When Sc₃InS (scandium indium sulfide) (#221) is calculated with PET-MAD-S 1.6 (machine-learned potential), the cell volume V (5 atoms) is 112.9 Å³.